At the BEEF-vdW level, Nb2RuNi in P4/mmm, no. 123 shows a volume of the conventional unit cell of 60.90 Å³, a number of atoms in the cell of 4 and a volume per atom of 15.22 Å³.
At the GFN1-xTB (tight binding) level, Si3GeSn2 in I-4m2 shows a unit cell volume of 308.9 Å³ and a number of formula units Z of 2.
According to r2SCAN, VTaO4 in F222, no. 22 (remark: not the ground state) has a unit cell volume of 290.7 Å³, a number of atoms in the cell of 24 and a volume per atom of 12.11 Å³.
At the SevenNet-0 (machine-learned potential) level, Ta5Nb3Mn4In4 in I4mm, no. 107 shows a unit cell volume of 561.0 Å³, a number of formula units Z of 2 and a volume per atom of 17.53 Å³.
According to r2SCAN, Y4NS3 in Cmmm, no. 65 has a unit cell volume (Z = 2) of 313.2 Å³.
At the rVV10 level, Ru2NbCN2 in Pm, no. 6 shows a unit cell volume of 68.66 Å³ and a number of formula units Z of 1.
At the r2SCAN level, Mg in Fm-3m shows a cell volume V of 90.09 Å³ and a number of atoms in the cell of 4.
At the LDA level, CaMgInZn3 in I4/mmm shows a unit-cell volume of 461.1 Å³, a number of atoms in the cell of 24 and a volume per atom of 19.21 Å³.